Simulation summary

## orthorhombic HRhS2 [Pmn2_1, orthorhombic]
PET-OMAD-S+D3(BJ) (machine-learned potential) results
volume of the conventional unit cell: 116.0 Å³
number of atoms in the cell: 8
volume per atom: 14.50 Å³

## trigonal Ge5Si3 [P3m1, trigonal]
GFN1-xTB (tight binding) results
volume of the conventional unit cell: 186.8 Å³
number of formula units Z: 1

## orthorhombic Au3PtB4 [C222, orthorhombic]
DFT (PBEsol) results
volume of the conventional unit cell (Z = 2): 225.1 Å³

## NiAs-type aluminum phosphide
DFT (PBE) results
volume of the conventional unit cell: 65.41 Å³
number of atoms in the cell: 4
volume per atom: 16.35 Å³